Calculated properties

InGeTe₂ in R3̄m, #166 | r2SCAN+rVV10 | volume of the unit cell (hexagonal axes, Z = 3) 334.1 Å³
CaY₂C₆ in I4/mmm, #139 | DFT-r2SCAN | cell volume V 258.5 Å³ | number of atoms in the cell 18
Sc₅GaN₆ in P4/mmm, #123 | DFT-r2SCAN | conventional cell volume (12 atoms) 134.3 Å³
MnSn₂ in I4/mcm, #140 | DFT-PBEsol | volume of the conventional unit cell (12 atoms) 224.5 Å³ | volume per atom 18.71 Å³
PtNiCu6 in P4/mmm | EAM (force field) | volume of the unit cell (Z = 1) 93.07 Å³
PaSb2 in P4/nmm | r2SCAN+rVV10 | unit cell volume (6 atoms) 162.2 Å³
Cs₂RbRhF₆ in R3̄, #148 | vdW-DF | volume of the conventional unit cell (hexagonal axes, Z = 3) 625.2 Å³
Pd20Hg3P6 in Fm-3m | DFT-r2SCAN | volume of the unit cell (Z = 4) 1770 Å³
Ga₃N₂P in Imm2, #44 | DFT-r2SCAN | cell volume V (Z = 2) 167.0 Å³ | volume per atom 13.91 Å³
Li₂PtAg₂ in R3̄m, #166 | rev-vdW-DF2 | conventional cell volume (hexagonal axes, 15 atoms) 228.9 Å³
KSn₂Cl₅ in I4/mcm, #140 | DFT-PBE | cell volume (Z = 4) 949.0 Å³
TaAlPt3 in Cmcm | DFT-r2SCAN | unit cell volume (Z = 4) 314.2 Å³